Computed values

- Ba₃Hg₁₀In [Immm]: r²SCAN unscreened Drude plasma energy 3.03 eV, smallest principal value of unscreened ħω_p 2.57 eV, position of the lowest plasmon resonance 6.72 eV, −ε_1/ε_2 at 633 nm 0.53, α_s (opaque sample) 34 %, visible light transmittance of a 10 nm film 25 %
- Ga₃LaRu [Pm-3m]: r²SCAN unscreened Drude plasma energy 2.97 eV, position of the lowest plasmon resonance 14.03 eV, α_s (opaque sample) 45 %, visible light transmittance of a 10 nm film 21 %, mean imaginary dielectric constant ε₂ due to interband transitions at wavelengths of 800 to 2500 nm 34
- Ba₄Nb₁₄O₂₃ [Cmmm]: r²SCAN unscreened Drude plasma energy 1.98 eV, smallest principal value of unscreened ħω_p 1.06 eV, position of the lowest plasmon resonance 13.34 eV, α_s (opaque sample) 64 %, visible light transmittance of a 10 nm film 43 %, bandwidth of hyperbolic dispersion 0.17 eV
- Cu₄LaP₃ [P4/mmm]: r²SCAN unscreened Drude plasma energy 4.25 eV, smallest principal value of unscreened ħω_p 4.11 eV, position of the lowest plasmon resonance 15.88 eV, −ε_1/ε_2 at 633 nm 0.35, α_s (opaque sample) 47 %, visible light transmittance of a 10 nm film 53 %
- Sc2Rh5ZnSi2 [P4/mbm]: r²SCAN unscreened Drude plasma energy 2.70 eV, smallest principal value of unscreened ħω_p 1.43 eV, position of the lowest plasmon resonance 18.98 eV, −ε_1/ε_2 at 633 nm 0.15, α_s (opaque sample) 43 %, visible light transmittance of a 10 nm film 27 %
- Al₄Au₃Zr₂ [Cmce]: r²SCAN unscreened Drude plasma energy 3.28 eV, smallest principal value of unscreened ħω_p 2.13 eV, position of the lowest plasmon resonance 15.25 eV, α_s (opaque sample) 45 %, visible light transmittance of a 10 nm film 26 %, bandwidth of hyperbolic dispersion 0.00 eV
- Al₆Pd₅Zn [P2/m]: r²SCAN unscreened Drude plasma energy 6.71 eV, smallest principal value of unscreened ħω_p 6.30 eV, position of the lowest plasmon resonance 17.49 eV, −ε_1/ε_2 at 633 nm 0.13, α_s (opaque sample) 33 %, visible light transmittance of a 10 nm film 33 %
- Ga₆In₂Mg [P6/mmm]: r²SCAN unscreened Drude plasma energy 8.90 eV, smallest principal value of unscreened ħω_p 8.69 eV, position of the lowest plasmon resonance 12.82 eV, −ε_1/ε_2 at 633 nm 2.8, α_s (opaque sample) 8 %, visible light transmittance of a 10 nm film 14 %
- ordered W₀.₅Mo₀.₅Ge₂ [P4/mmm]: r²SCAN unscreened Drude plasma energy 2.54 eV, smallest principal value of unscreened ħω_p 2.32 eV, position of the lowest plasmon resonance 20.09 eV, α_s (opaque sample) 47 %, visible light transmittance of a 10 nm film 11 %, bandwidth of hyperbolic dispersion 0.00 eV
- La₈P₃S₅ [R-3m]: r2SCAN+rVV10 unscreened Drude plasma energy 4.46 eV, smallest principal value of unscreened ħω_p 4.40 eV, position of the lowest plasmon resonance 1.75 eV, transparency bandwidth above the plasmon resonance 0.38 eV, α_s (opaque sample) 50 %, visible light transmittance of a 10 nm film 80 %
- Cu₃GaPd₄ [I4/mmm]: r²SCAN unscreened Drude plasma energy 5.35 eV, −ε_1/ε_2 at 633 nm 0.51, α_s (opaque sample) 36 %, visible light transmittance of a 10 nm film 28 %, bandwidth of hyperbolic dispersion 0.00 eV, mean imaginary dielectric constant ε₂ due to interband transitions at wavelengths of 800 to 2500 nm 34
- BaSi₆Y₂ [P6/mmm]: r²SCAN unscreened Drude plasma energy 5.23 eV, smallest principal value of unscreened ħω_p 3.85 eV, position of the lowest plasmon resonance 14.31 eV, −ε_1/ε_2 at 633 nm 1.1, α_s (opaque sample) 31 %, visible light transmittance of a 10 nm film 28 %